{"formula": "TlYTe4", "sg": "P4/nmm", "xc": "r²SCAN+rVV10", "total spin moment [μB per formula unit]": 0.00}
{"formula": "Ac₂NiBaO₅", "sg": "#71", "xc": "r²SCAN+U", "total spin moment [μB per formula unit]": 0.00}
{"formula": "AgCr₂Te₄", "sg": "#227", "xc": "revTPSS", "total spin moment [μB per formula unit]": 5.47}
{"formula": "Hg₂Os₂Zr₃", "sg": "#146", "xc": "DFT (r2SCAN)", "total spin moment [μB per formula unit]": 0.00}
{"formula": "In₃Pt₂", "sg": "#164", "xc": "r²SCAN+rVV10", "total spin moment [μB per formula unit]": 0.00}
{"formula": "CoAg", "sg": "R-3m", "xc": "DFT-PBEsol", "remark": "another spin order may be lower", "total spin moment [μB per formula unit]": 1.69}
{"formula": "NpPtSrO₆", "sg": "#163", "xc": "DFT (r2SCAN)", "total spin moment [μB per formula unit]": 1.00}
{"formula": "CaRb₄P", "sg": "#129", "xc": "DFT (r2SCAN)", "total spin moment [μB per formula unit]": 0.2}
{"formula": "PbIn₂Pt₂", "sg": "#194", "xc": "DFT (r2SCAN)", "total spin moment [μB per formula unit]": 0.00}
{"formula": "SnN₂H₆Br₂", "sg": "#5", "xc": "DFT (r2SCAN)", "total spin moment [μB per formula unit]": 0.00}
{"formula": "Bi₂Cu₄CoNi₅", "sg": "#8", "xc": "DFT-PBEsol", "remark": "another spin order may be lower", "total spin moment [μB per formula unit]": 2.70}
{"formula": "GaVCSn", "sg": "P3m1", "xc": "revPBE", "total spin moment [μB per formula unit]": 0.39}
{"formula": "Al₂Cu₃Nd₄Ca₄O₁₆", "sg": "#139", "xc": "DFT (r2SCAN)", "remark": "4f moments left out", "total spin moment [μB per formula unit]": 0.00}
{"formula": "ZnAl4", "sg": "R-3m", "xc": "DFT (r2SCAN)", "total spin moment [μB per formula unit]": 0.00}
{"formula": "Ba2CdAlSi2", "sg": "Pmm2", "xc": "DFT (r2SCAN)", "total spin moment [μB per formula unit]": 0.00}
{"formula": "Bi₂NiSc₆", "sg": "#189", "xc": "DFT (r2SCAN)", "total spin moment [μB per formula unit]": 4.25}
{"formula": "VTi₃₅Hf₁₁Si", "sg": "#6", "xc": "DFT-PBEsol", "total spin moment [μB per formula unit]": 0.00}
{"formula": "Al₂FeLa₃O₉", "sg": "#123", "xc": "DFT-PBE", "remark": "doubtful: the k-mesh, or the interpolation on it, may be too coarse; another spin order may be lower", "total spin moment [μB per formula unit]": 2.50}
{"formula": "ZnCo₃Ca₂", "sg": "#166", "xc": "WC", "remark": "another spin order may be lower", "total spin moment [μB per formula unit]": 3.45}
{"formula": "Cd₂Ni₃Fe₃C₂", "sg": "#99", "xc": "DFT-PBE", "remark": "doubtful; another spin order may be lower", "total spin moment [μB per formula unit]": 5.25}
{"formula": "FeTl₃I₅", "sg": "#51", "xc": "r²SCAN+U+rVV10", "total spin moment [μB per formula unit]": 0.00}
{"formula": "Ga₈Au₄Re₃Mn", "sg": "#42", "xc": "DFT-PBEsol", "remark": "another spin order may be lower", "total spin moment [μB per formula unit]": 3.38}
{"formula": "BiAsO4", "sg": "I41/a", "xc": "DFT (r2SCAN)", "total spin moment [μB per formula unit]": 0.00}
{"formula": "Sr₆O₅Cl₂", "sg": "#166", "xc": "r²SCAN+rVV10", "total spin moment [μB per formula unit]": 0.00}